Computed values

Crystal	Symmetry	System	Functional	Result	measured
SrCo₄As₁₂	Im3̄	double counting: fixed, kelvin: 600	r2SCAN+DMFT at 600 K with a fixed double counting, paramagnetic	paramagnetic DMFT band gap 0.0 eV; mass renormalisation factor within DMFT 1.23	-
LiScCr₂Si₂	P4mm	double counting: fixed, bands: r2scan, kelvin: 600	r2SCAN+DMFT at 600 K with a fixed double counting, paramagnetic	paramagnetic DMFT band gap 0.0 eV; mass renormalisation factor within DMFT 1.44; maximum persistent local moment μ_loc (one Cartesian component, paramagnetic DMFT) 0.50 μ_B; largest single-axis instantaneous local moment from dynamical mean-field theory 2.02 μ_B	-
FeRh₃Bi₈	Cm	double counting: fixed, bands: r2scan, kelvin: 600	r2SCAN+DMFT at 600 K with a fixed double counting, paramagnetic	paramagnetic DMFT band gap 0.0 eV; maximum persistent local moment μ_loc (one Cartesian component, paramagnetic DMFT) 1.40 μ_B; largest single-axis instantaneous local moment from dynamical mean-field theory 2.06 μ_B	-
CeRu₄P₁₂	Im3̄	-	r2SCAN+DMFT at 600 K with a fixed double counting and no 4f levels on trivalent Ce, paramagnetic	paramagnetic DMFT band gap 0.0 eV; DMFT local moment μ_loc (instantaneous) 1.35 μ_B; mass renormalisation factor within DMFT 1.02	band gap = 0.09 eV (filled skutterudite, resistivity)
Co₂Rh	P3̄m1	double counting: fixed, kelvin: 600	PBEsol+DMFT at 600 K with a fixed double counting, paramagnetic	paramagnetic DMFT band gap 0.0 eV; mass renormalisation factor within DMFT 2.00; coefficient of the T-linear electronic heat capacity per formula unit in DMFT 31.6 mJ/(mol K²); maximum persistent local moment μ_loc (one Cartesian component, paramagnetic DMFT) 0.80 μ_B; largest single-axis instantaneous local moment from dynamical mean-field theory 1.66 μ_B	-
ScWTc2	Fm-3m	-	r2SCAN+DMFT at 600 K with a fixed double counting, paramagnetic	paramagnetic DMFT band gap 0.0 eV; mass renormalisation factor within DMFT 1.10; DMFT local moment μ_loc (instantaneous) 1.64 μ_B; long-time local moment from DMFT 0.13 μ_B	-
NiPd₈In₃	Fmmm	u: 7.2, double counting: fixed, kelvin: 600	PBEsol+DMFT at 600 K with U = 7.2 eV and a fixed double counting, paramagnetic	paramagnetic DMFT band gap 0.0 eV; maximum persistent local moment μ_loc (one Cartesian component, paramagnetic DMFT) 0.60 μ_B; largest single-axis instantaneous local moment from dynamical mean-field theory 1.06 μ_B	-
Fe₂Rh	Pmma	-	r2SCAN+DMFT at 600 K with a fixed double counting, paramagnetic	paramagnetic DMFT band gap 0.0 eV; largest single-axis instantaneous local moment from dynamical mean-field theory 2.81 μ_B; maximum persistent local moment μ_loc (one Cartesian component, paramagnetic DMFT) 2.59 μ_B	-
α-Fe₆Ga₅	-	-	r2SCAN+DMFT at 600 K with a fixed double counting, paramagnetic	paramagnetic DMFT band gap 0.0 eV; largest single-axis instantaneous local moment from dynamical mean-field theory 2.25 μ_B; maximum persistent local moment μ_loc (one Cartesian component, paramagnetic DMFT) 1.69 μ_B	-
ZrFe₄Si₂	Pnnm	double counting: fixed, bands: r2scan, kelvin: 600	r2SCAN+DMFT at 600 K with a fixed double counting, paramagnetic	paramagnetic DMFT band gap 0.0 eV; maximum persistent local moment μ_loc (one Cartesian component, paramagnetic DMFT) 1.08 μ_B; largest single-axis instantaneous local moment from dynamical mean-field theory 2.01 μ_B	-
V₃Tc₃MnRu	R3̄m	double counting: fixed, kelvin: 600	r2SCAN+DMFT at 600 K with a fixed double counting, paramagnetic	paramagnetic DMFT band gap 0.0 eV; largest single-axis instantaneous local moment from dynamical mean-field theory 2.91 μ_B	-
Mo3Ni3C	Fd-3m	-	PBEsol+DMFT at 600 K with a fixed double counting, paramagnetic	paramagnetic DMFT band gap 0.0 eV; mass renormalisation factor within DMFT 1.28; coefficient of the T-linear electronic heat capacity per formula unit in DMFT 24.1 mJ/(mol K²); DMFT local moment μ_loc (instantaneous) 1.763 μ_B; long-time local moment from DMFT 0.13 μ_B	-
Li₃FeN₂	Ibam	double counting: following, bands: r2scan, kelvin: 600	r2SCAN+DMFT at 600 K, paramagnetic	paramagnetic DMFT band gap 0.0 eV; long-time local moment from DMFT 1.69 μ_B; DMFT local moment μ_loc (instantaneous) 2.45 μ_B	-
Fe₃Si₂	R3̄m	-	r2SCAN+DMFT at 600 K with a fixed double counting, paramagnetic	paramagnetic DMFT band gap 0.0 eV; largest single-axis instantaneous local moment from dynamical mean-field theory 1.91 μ_B; maximum persistent local moment μ_loc (one Cartesian component, paramagnetic DMFT) 0.90 μ_B	-
MnRu₃Si₄	P1	-	PBEsol+DMFT at 600 K with a fixed double counting, paramagnetic	paramagnetic DMFT band gap 0.0 eV; DMFT local moment μ_loc (instantaneous) 2.83 μ_B; long-time local moment from DMFT 2.36 μ_B	-
HfMoMn₄Al₂	P4/mmm	double counting: fixed, bands: pbesol, kelvin: 600	PBEsol+DMFT at 600 K with a fixed double counting, paramagnetic	paramagnetic DMFT band gap 0.0 eV; mass renormalisation factor within DMFT 3.26; coefficient of the T-linear electronic heat capacity per formula unit in DMFT 118.4 mJ/(mol K²); maximum persistent local moment μ_loc (one Cartesian component, paramagnetic DMFT) 1.72 μ_B; largest single-axis instantaneous local moment from dynamical mean-field theory 2.57 μ_B	-